First-principles data

Meep, on r2SCAN with the gap of HSE06 run on GaGeNbO6 in P-421m, tetragonal finished: extinction ratio of the wire-grid polariser at a wavelength of 193 nm = 41.7 dB, pass-axis transmittance of the wire grid at 193 nm = 28 %